Calculations on Mo3Ir (P2/m) with r2SCAN+SOC yield a density of states within about 0.2 eV of the Fermi level of 0.930 states/eV per atom and a mean Fermi velocity of 4.050 10⁵ m/s.

Calculations on Fe2Rh3Pt2 (C2/m) with r2SCAN+rVV10 (remark: not the ground state) yield a density of states within about 0.2 eV of the Fermi level of 0.886 states/eV per atom, a spin polarisation near the Fermi level of -2.59 % and a largest spin moment on one atom of 3.443 μB.